Computed values

Q: What does DFT-r2SCAN give for BaAu2InSn (space group I-4m2)?
A: The ρ0λ along c is 29.88 10⁻¹⁶ Ω m².

Q: What does DFT-PBEsol give for tetragonal Mo5W (space group #123) (cell parameters taken from Ta5W)?
A: The ρ0λ along c is 7.623 10⁻¹⁶ Ω m².

Q: What does DFT-r2SCAN give for Ru5Pt (space group P-62m)?
A: The ρ0λ along c is 5.816 10⁻¹⁶ Ω m².

Task: estimate the DFT-r2SCAN result for ZrPdGa (space group P-6m2).
Answer: ρ0λ along c 4.955 10⁻¹⁶ Ω m²